First-principles data

MACE-MPA-0 (machine-learned potential) run on WRhCo2 in P4/mmm finished: Voigt–Reuss–Hill shear modulus = 159.4 GPa, polycrystalline Young's modulus (Hill) = 401.7 GPa, C11 = 441.0 GPa, C12 = 186.2 GPa, C13 = 197.8 GPa, C33 = 471.6 GPa
MACE-MPA-0 (machine-learned potential) run on TaW₇ in Im3̄m finished: Voigt–Reuss–Hill shear modulus = 143.1 GPa, polycrystalline Young's modulus (Hill) = 378.7 GPa, C11 = 577.0 GPa, C12 = 245.9 GPa, C44 = 129.9 GPa, Poisson's ratio (Voigt–Reuss–Hill average) = 0.323
DFT-PBE run on ScGaN2 in P3m1 finished: Voigt–Reuss–Hill shear modulus = 58.45 GPa, polycrystalline Young's modulus (Hill) = 154.7 GPa, C11 = 242.9 GPa, C12 = 106.5 GPa, C13 = 105.6 GPa
DFT (LDA) run on zinc-blende cadmium telluride finished: Voigt–Reuss–Hill shear modulus = 15.20 GPa, polycrystalline Young's modulus (Hill) = 41.00 GPa, C11 = 57.59 GPa, C12 = 38.97 GPa, C44 = 21.11 GPa; vs measured: shear modulus 14.2 GPa, Young's modulus 37 GPa (zincblende), C11 53.5 GPa (300 K), C12 36.5 GPa (zinc blende), C44 19.6 GPa (zincblende, 77 K)
DFT-PBEsol run on Sc₂InN₃ in I4/mmm finished: Voigt–Reuss–Hill shear modulus = 132.3 GPa, polycrystalline Young's modulus (Hill) = 325.2 GPa, C11 = 400.9 GPa, C12 = 84.29 GPa, C13 = 122.8 GPa
SevenNet-l3i5+D3(BJ) (machine-learned potential) run on CsRbI₂ in P4/mmm finished: Voigt–Reuss–Hill shear modulus = 6.94 GPa, polycrystalline Young's modulus (Hill) = 17.81 GPa, C11 = 22.65 GPa, C12 = 9.90 GPa, C13 = 8.43 GPa, C33 = 24.43 GPa
PET-OMAD-S+D3(BJ) (machine-learned potential) run on BiSbSe₂Te in R3m finished: Voigt–Reuss–Hill shear modulus = 23.39 GPa, polycrystalline Young's modulus (Hill) = 60.31 GPa, C11 = 81.48 GPa, C12 = 27.04 GPa, C13 = 37.46 GPa, C33 = 63.44 GPa
PET-OMAD-S (machine-learned potential) run on ScOs2 in P63/mmc finished: Voigt–Reuss–Hill shear modulus = 66.72 GPa, polycrystalline Young's modulus (Hill) = 183.1 GPa, C11 = 342.6 GPa, C12 = 191.2 GPa, C13 = 191.2 GPa, C33 = 313.6 GPa